Calculated properties

triclinic CaSi2O5 was studied in r2SCAN, where its vibrational entropy (50 K) equals 2.4 J/(mol K), its vibrational entropy (100 K) equals 16.8 J/(mol K), its vibrational entropy (200 K) equals 60.0 J/(mol K), its vibrational entropy (298 K) equals 103.2 J/(mol K), its vibrational entropy (600 K) equals 209.6 J/(mol K) and its vibrational entropy (1000 K) equals 303.2 J/(mol K). tetragonal TaNi4 (space group I4/m) was studied in PBEsol+DMFT, where its electronic heat capacity coefficient γ equals 20.810 mJ/(mol K²). monoclinic BaCeNiSe4 (space group P21/m) was studied in r2SCAN+rVV10, where its energy above hull equals 53 meV/atom, its cohesive energy equals 4.75 eV/atom, its states at Fermi level equals 0.53 per eV per atom, its unenhanced Sommerfeld coefficient equals 8.82 mJ/(mol K²) and its density equals 5.94 g/cm³. tetragonal LaMg2AuIn (space group I4mm) was studied in r2SCAN, where its energy above hull equals 49 meV/atom, its cohesive energy equals 3.19 eV/atom, its states at Fermi level equals 0.80 per eV per atom, its unenhanced Sommerfeld coefficient equals 9.40 mJ/(mol K²), its density equals 6.65 g/cm³ and its formation energy with spin-orbit coupling equals -0.573 eV/atom. Within r2SCAN, tetragonal Tl2Ba3SrCu2HgO10 (space group I4mm) is found to have an energy above hull of 9 meV/atom, a cohesive energy of 4.27 eV/atom, a states at Fermi level of 0.06 per eV per atom, an unenhanced Sommerfeld coefficient of 2.9 mJ/(mol K²), a density of 7.38 g/cm³ and a formation energy with spin-orbit coupling of -1.697 eV/atom. Within r2SCAN, triclinic MgGa8Al2 (space group P-1) is found to have an energy above hull of 108 meV/atom, a cohesive energy of 2.81 eV/atom, a states at Fermi level of 0.35 per eV per atom, an unenhanced Sommerfeld coefficient of 9.2 mJ/(mol K²) and a density of 5.47 g/cm³. Within r2SCAN, tetragonal LaAu5Zn (space group I-4m2) is found to have an energy above hull of 2 meV/atom, a cohesive energy of 3.76 eV/atom, a states at Fermi level of 0.36 per eV per atom, an unenhanced Sommerfeld coefficient of 5.95 mJ/(mol K²), a density of 14.41 g/cm³ and a formation energy with spin-orbit coupling of -0.549 eV/atom. monoclinic Ti2VSe6 (space group C2/m) was studied in r2SCAN+rVV10, where its energy above hull equals 20 meV/atom, its cohesive energy equals 4.58 eV/atom, its states at Fermi level equals 0.30 per eV per atom, its unenhanced Sommerfeld coefficient equals 6.39 mJ/(mol K²) and its density equals 5.18 g/cm³. monoclinic La4CoIn (space group C2/m) was studied in r2SCAN, where its energy above hull equals 29 meV/atom, its cohesive energy equals 4.07 eV/atom, its states at Fermi level equals 0.85 per eV per atom, its unenhanced Sommerfeld coefficient equals 12.00 mJ/(mol K²) and its density equals 6.72 g/cm³. Within r2SCAN, harmonic, at constant volume, tetragonal ScPt5Ge (space group P4/mmm) is found to have a harmonic heat capacity at 298 K by r2SCAN of 166.6 J/(mol K). Within r2SCAN, rhombohedral Ti6TaIn (space group R-3m) is found to have an energy above hull of 39 meV/atom, a cohesive energy of 4.87 eV/atom, a states at Fermi level of 1.00 per eV per atom, an unenhanced Sommerfeld coefficient of 18.80 mJ/(mol K²), a density of 6.66 g/cm³ and a formation energy with spin-orbit coupling of -0.063 eV/atom. trigonal TiVGeN (space group P-3m1) was studied in r2SCAN, where its energy above hull equals 95 meV/atom, its cohesive energy equals 5.55 eV/atom, its states at Fermi level equals 0.60 per eV per atom, its unenhanced Sommerfeld coefficient equals 5.60 mJ/(mol K²) and its density equals 6.26 g/cm³. orthorhombic CaRhAs2 (space group Pnma) was studied in r2SCAN, where its energy above hull equals 52 meV/atom, its cohesive energy equals 4.20 eV/atom, its states at Fermi level equals 0.45 per eV per atom, its unenhanced Sommerfeld coefficient equals 4.24 mJ/(mol K²) and its density equals 6.00 g/cm³. Within r2SCAN, orthorhombic ScNi6In6 (space group Immm) is found to have an energy above hull of 63 meV/atom, a cohesive energy of 3.80 eV/atom, a states at Fermi level of 0.53 per eV per atom, an unenhanced Sommerfeld coefficient of 16.4 mJ/(mol K²) and a density of 8.67 g/cm³. Within r2SCAN+rVV10, a-(HfO2)0.545(La2O3)0.201(Al2O3)0.097(ZrO2)0.156 (remark: a learned potential made the glass) is found to have a vibrational entropy at 300 K of 2.54 k_B per atom and a zero-point energy of 65.1 meV/atom. Gd2ReO5 (space group P4/n) was studied in r2SCAN, where its vibrational entropy (50 K) equals 15.2 J/(mol K), its vibrational entropy (100 K) equals 51.2 J/(mol K), its vibrational entropy (200 K) equals 121.6 J/(mol K), its vibrational entropy (298 K) equals 180.0 J/(mol K), its vibrational entropy (600 K) equals 302.4 J/(mol K) and its vibrational entropy (1000 K) equals 400.8 J/(mol K). rutile SnO2 (space group P42/mnm) was studied in PBEsol, where its mean linear thermal expansion coefficient at 300 K equals 3.558 10⁻⁶/K, its mean Grüneisen parameter at 300 K equals 0.779, its heat capacity at constant pressure at 300 K equals 56.58 J/(mol K) and its entropy at 298.15 K equals 54.99 J/(mol K). In experiments on it, the linear thermal expansion coefficient is 4 10⁻⁶/K (298 to 623 K), the Grüneisen parameter is 0.88, the heat capacity is 52.59 J/(mol K) (cassiterite, 298 K) and the standard entropy is 49.01 J/(mol K) (298 K). Within PBEsol+DMFT, the (11-20) face of hexagonal Ir3Co (space group P-6m2) (4.0 Å thin film) is found to have an electronic heat capacity coefficient γ of 30.100 mJ/(mol K²). tetragonal Al5MoRh4 (space group P4/mmm) was studied in PBEsol+DMFT, where its electronic heat capacity coefficient γ equals 15.89 mJ/(mol K²). tetragonal CaCrNiP2 (space group I-4m2) was studied in r2SCAN, where its energy above hull equals 34 meV/atom, its cohesive energy equals 4.25 eV/atom, its states at Fermi level equals 0.25 per eV per atom, its unenhanced Sommerfeld coefficient equals 2.95 mJ/(mol K²) and its density equals 4.32 g/cm³. Within PBEsol+DMFT, tetragonal CaCuRuGe2 (space group I-4m2) is found to have an electronic heat capacity coefficient γ of 7.605 mJ/(mol K²). Within r2SCAN, Ca3(BO3)2 (space group R-3c) is found to have a vibrational entropy (50 K) of 10 J/(mol K), a vibrational entropy (100 K) of 42 J/(mol K), a vibrational entropy (200 K) of 119 J/(mol K), a vibrational entropy (298 K) of 186 J/(mol K), a vibrational entropy (600 K) of 334 J/(mol K) and a vibrational entropy (1000 K) of 462 J/(mol K). As measured, it has a standard entropy of 183.7 J/(mol K) (298 K). hexagonal MgAl11 (space group P6/mmm) was studied in r2SCAN, where its energy above hull equals 80 meV/atom, its cohesive energy equals 3.36 eV/atom, its states at Fermi level equals 0.40 per eV per atom, its unenhanced Sommerfeld coefficient equals 11.3 mJ/(mol K²) and its density equals 2.64 g/cm³. Within r2SCAN, a-Ti56Zr32Al12 (remark: a learned potential made the glass; some cells are partly ordered) is found to have a vibrational entropy at 300 K of 3.93 k_B per atom and a zero-point energy of 32.9 meV/atom. Within r2SCAN+rVV10, MnTe5 (space group Cmmm) is found to have an energy above hull of 56 meV/atom, a cohesive energy of 2.81 eV/atom, a states at Fermi level of 0.26 per eV per atom, an unenhanced Sommerfeld coefficient of 3.72 mJ/(mol K²), a density of 6.26 g/cm³ and a formation energy with spin-orbit coupling of -0.144 eV/atom. Within r2SCAN, cubic TiCoZnAl (space group F-43m) is found to have an energy above hull of 100 meV/atom, a cohesive energy of 4.00 eV/atom, a states at Fermi level of 0.09 per eV per atom, an unenhanced Sommerfeld coefficient of 0.88 mJ/(mol K²) and a density of 6.23 g/cm³. Within r2SCAN, rhombohedral CoPd (space group R-3m) is found to have an energy above hull of 128 meV/atom, a cohesive energy of 4.30 eV/atom, a states at Fermi level of 1.07 per eV per atom, an unenhanced Sommerfeld coefficient of 5.04 mJ/(mol K²) and a density of 10.48 g/cm³. monoclinic Sr2NiPtO6 (space group P21/c) was studied in r2SCAN+U, where its energy above hull equals 40 meV/atom, its states at Fermi level equals 0.34 per eV per atom, its unenhanced Sommerfeld coefficient equals 8.0 mJ/(mol K²), its density equals 7.11 g/cm³ and its formation energy with spin-orbit coupling equals -1.821 eV/atom. Within PET-OMAD-S (machine-learned potential), trigonal PdCuSb2 (space group P-3m1) is found to have an entropy at 298.15 K of 165.80 J/(mol K). Within PBEsol+DMFT, hexagonal RhCo5 (space group P-62m) is found to have an electronic heat capacity coefficient γ of 74.04 mJ/(mol K²). Within r2SCAN, tetragonal LaMg2NiAl (space group P4/mmm) is found to have an energy above hull of 96 meV/atom, a cohesive energy of 3.39 eV/atom, a states at Fermi level of 0.24 per eV per atom, an unenhanced Sommerfeld coefficient of 2.85 mJ/(mol K²) and a density of 4.22 g/cm³. Within r2SCAN, ReB2-type manganese diboride (MnB2) is found to have an energy above hull of 107 meV/atom, a cohesive energy of 5.44 eV/atom, a states at Fermi level of 0.23 per eV per atom, an unenhanced Sommerfeld coefficient of 1.65 mJ/(mol K²) and a density of 5.53 g/cm³. Measurements on MnB2 (P6/mmm) find a Sommerfeld coefficient of 4.44 mJ/(mol K²). Measurements on MnB2 (hexagonal, P6/mmm) find a density of 5.34 g/cm³ (theoretical density).